First-principles data

compound & symmetry & system & functional & remark & surface ionization energy [eV] \\
\hline
Ga$_{7}$Te$_{10}$ (01$\bar{1}$2) surface & No. 155 & Ga-terminated, with Ga and Te beneath, from the bulk band edges & DFT-HSE06 & - & 5.3 \\
La(H$_{2}$PO$_{2}$)$_{3}$ (010) surface & No. 2 & HO-terminated, with H beneath, from the bulk band edges & DFT-r2SCAN & - & 6.6 \\
LaAu$_{2}$(SO$_{4}$)$_{4}$ (10$\bar{1}$) surface & No. 12 & terminated by 2 O, with 2 O, 2 O and 2 S beneath, from the bulk band edges & DFT-r2SCAN & - & 7.1 \\
cubic K$_{2}$Sn$_{2}$O$_{3}$ (100) surface & - & O-terminated, with Sn$_{4}$O$_{2}$ beneath, from the bulk band edges & DFT-HSE06 & The ionisation energy lies outside the usual range, so it may be wrong & 3.5 \\
Na6(PO4)2·H2O & C2/c & (001) surface, ending in O over Na, from the bulk band edges & DFT-HSE06 & - & 6.5 \\
Sr2SmSbO6 & P21/c & (001) surface, ending in 2 O over SmSb, from the bulk band edges & DFT-HSE06 & 4f levels left out & 6.5 \\
C$_{28}$H$_{24}$CoN$_{4}$O$_{10}$ (101) surface & No. 2 & terminated by HO (out of CH$_{2}$O), with C (out of C$_{2}$ON), N (out of H$_{2}$ON), H (out of H$_{3}$O), C and CH$_{2}$ beneath, from the bulk band edges & r²SCAN+rVV10 & - & 4.6 \\
LiSi$_{2}$As$_{3}$ (010) surface & No. 36 & - & r²SCAN+rVV10 & - & 5.1 \\